Formula, Space group, Functional, Remark, Result
Ga3Ca3SbSi2O14, No. 150, r²SCAN, signs depend on the cell's orientation, second-order nonlinear coefficient d11 -1.08 pm/V
MoSeS, P-6m2, r²SCAN, signs depend on the cell's orientation, second-order nonlinear coefficient d22 -11.0 pm/V